Simulation summary

| formula | symmetry | case | method | remark | highest zone-center phonon [cm-1] |
|---|---|---|---|---|---|
| Pt4Pd3Al | I4/mmm | - | SevenNet-0 (machine-learned potential) | without LO-TO splitting | 177 |
| LaGdNi4Ga2 | P-6m2 | - | PBEsol | without LO-TO splitting | 251 |
| Li4LuSc3C2O4 | R3m | - | r2SCAN | without LO-TO splitting | 703 |
| In3Al4P4As3 | R3m | pressure: 3 GPa | PET-OMat-S (machine-learned potential) | without LO-TO splitting | 453 |
| MgNiP | P4/nmm | - | LDA | without LO-TO splitting | 366 |
| Pt2B | Pnnm | - | PBEsol | without LO-TO splitting | 604 |
| Hf4AuZn | Cmmm | - | r2SCAN | without LO-TO splitting | 165 |
| KBrF2 | P63/mmc | on the lattice of RbBrF2 | r2SCAN | without LO-TO splitting | 491 |
| In3CrF6 | R-3 | - | r²SCAN+U | without LO-TO splitting | 503 |
| RbLiCdO2 | C2/m | under biaxial strain of +2% in the (001) plane | PBEsol | without LO-TO splitting | 480 |
| Pt4AgPdGe2 | Cm | - | PET-OMAD-S (machine-learned potential) | without LO-TO splitting | 235 |
| LaIr2Al2 | I4/mmm | - | PBEsol | without LO-TO splitting | 379 |
| RuCd2 | P4/mmm | - | LDA | without LO-TO splitting | 243 |
| SrCa3Cu2O6 | Cm | - | r2SCAN | without LO-TO splitting | 631 |
| C2INO | P-1 | using the C2BrNO cell parameters | rVV10 | without LO-TO splitting | 2188 |
| ScInN2 | P2/m | - | PET-OMAD-S (machine-learned potential) | without LO-TO splitting | 588 |
| AuCu2Al | Pmmm | - | PBEsol | without LO-TO splitting | 291 |
| RuPd3Ir2Si3 | Amm2 | - | PET-OMat-S (machine-learned potential) | without LO-TO splitting | 378 |
| Rb2I2BrCl | Cm | applied [001]–[010] shear of +1.12% | r2SCAN | without LO-TO splitting | 184 |
| Ti2PdSb3 | P-4m2 | - | HSE06 | without LO-TO splitting | 226 |
| AuCu8 | I4/mmm | - | SevenNet-l3i5 (machine-learned potential) | without LO-TO splitting | 233 |
| AlB4N5 | Imm2 | +2% biaxial strain in the (001) plane | r2SCAN | without LO-TO splitting | 1140 |
| K2Ag2ThS4 | C2/m | +0.8% [100] uniaxial strain | HSE06 | without LO-TO splitting | 285 |
| C4H6DyFO6 | C2/m | - | r²SCAN+rVV10 | has imaginary modes; without LO-TO splitting | 3527 |
| BaMgGe | P4/nmm | - | r2SCAN | without LO-TO splitting | 261 |
| CaSnWO6 | P-31c | - | r2SCAN | without LO-TO splitting | 783 |
| CuZn2GaTe4 | I-42m | - | r²SCAN+rVV10 | without LO-TO splitting | 205 |
| Mn2FePd | Pmm2 | pressure: 4 GPa | r2SCAN | doubtful: the cells may be in different spin or electronic states, so their differences needn't come from the stated change; without LO-TO splitting | 291 |
| Ba2AlTaO6 | P4/mmm | - | r2SCAN | without LO-TO splitting | 707 |
| full-Heusler Ba2AuSb | - | - | r2SCAN | without LO-TO splitting | 98 |
| WMo3Te2Se6 | P3m1 | - | r²SCAN+rVV10 | without LO-TO splitting | 350 |
| TaRu6Al5 | Cmmm | - | PBEsol | without LO-TO splitting | 348 |